Simulation summary

With r2SCAN meta-GGA, we obtain for AsBi₂Sc₅ (Pnma, no. 62) a J_s of 0.054 T and a Fermi-level spin polarization of -7 %.

With r2SCAN+rVV10, we obtain for Ag2BrClF (C2/m) a J_s of 0.11 T and a Fermi-level spin polarization of -62 %.

Calculations on CsNiO₂ (C2/m, no. 12) with r2SCAN+U yield a J_s of 0.13 T.

With r2SCAN+U, we obtain for NiO₆Sr₃Tl (C2/c, no. 15) a J_s of 0.076 T.

With r2SCAN meta-GGA, we obtain for Ni₈PtRh₆ (P1̄, no. 2) a J_s of 0.81 T and a Fermi-level spin polarization of -51 %.

With r2SCAN+U, we obtain for CsIn2NpBr6 (R3) a J_s of 0.11 T.

With r2SCAN meta-GGA, we obtain for Ga₄La₃Sc₄ (Immm, no. 71) a J_s of 0.094 T and a Fermi-level spin polarization of 39 %.

Calculations on ZrNiRuGa (F-43m) with r2SCAN meta-GGA yield a J_s of 0.13 T and a Fermi-level spin polarization of -7 %.

Calculations on CrMo₆W₅ (Immm, no. 71) with r2SCAN meta-GGA yield a J_s of 0.017 T and a Fermi-level spin polarization of -2 %.

Calculations on Ce₃O₆V (R3̄, no. 148) with r2SCAN+U yield a J_s of 0.39 T and a Fermi-level spin polarization of 100 %.

With r2SCAN+U+rVV10, we obtain for Br₈CdFe₂Rb (C2/m, no. 12) a J_s of 0.27 T and a Fermi-level spin polarization of -100 %.

Calculations on AsNbPd₅ (P4/mmm, no. 123) with r2SCAN meta-GGA yield a J_s of 0.053 T and a Fermi-level spin polarization of 39 %.